{"compound": "monoclinic Ni₃Mn(PO₄)₄", "space_group": "Pm", "method": "r2SCAN+U", "d ln M/d ln V": 0.81, "inverse volume compressibility [GPa]": 74.0}
{"compound": "cubic TiCrRuGa", "space_group": "F4̄3m", "method": "r2SCAN meta-GGA", "d ln M/d ln V": 0.85, "inverse volume compressibility [GPa]": 180}
{"compound": "orthorhombic VNiPd", "space_group": "Imm2", "method": "r2SCAN meta-GGA", "d ln M/d ln V": 5.54, "inverse volume compressibility [GPa]": 202}
{"compound": "cubic TiCoNiZn", "space_group": "F4̄3m", "method": "r2SCAN meta-GGA", "d ln M/d ln V": 1.41, "inverse volume compressibility [GPa]": 170}
{"compound": "tetragonal LaNiGeN", "space_group": "P4/nmm", "method": "r2SCAN meta-GGA", "d ln M/d ln V": 1.04, "inverse volume compressibility [GPa]": 135}
{"compound": "Ti3Te", "space_group": "Pm-3n", "method": "r2SCAN meta-GGA", "d ln M/d ln V": 1.89, "inverse volume compressibility [GPa]": 121}
{"compound": "rhombohedral Sc₄Ni₂RuGa", "space_group": "R3̄m", "method": "r2SCAN meta-GGA", "d ln M/d ln V": 5.83, "inverse volume compressibility [GPa]": 112}
{"compound": "tetragonal Ni₉Pt₂Sb", "space_group": "P4/mmm", "method": "r2SCAN meta-GGA", "d ln M/d ln V": 2.15, "inverse volume compressibility [GPa]": 204}